Simulation summary

1. LuOSe (C2/m): r²SCAN conventional cell volume 213.6 Å³, number of formula units Z 4
2. PdIrTe3 (Cmc21): PBEsol conventional cell volume 456.6 Å³, number of formula units Z 4
3. TaNbAl6 (Cmmm): PBEsol conventional cell volume 249.9 Å³, number of atoms in the cell 16
4. CoPtPdNi (Pmmm): PBEsol conventional cell volume (Z = 1) 51.03 Å³